According to r²SCAN, Ta2MnPt9 (P4/mmm) has an elastic constant C11 of 377 GPa, an elastic constant C12 of 195 GPa, an elastic constant C13 of 196 GPa, an elastic constant C33 of 359 GPa, an elastic constant C44 of 133 GPa and an elastic constant C66 of 135 GPa.

At the PBEsol+DMFT level, Mn2Bi (P4/nmm) (remark: not the ground state) shows a maximum PM-phase persistent d-shell moment of 3.181 μ_B and a maximum equal-time d-shell moment of 3.414 μ_B.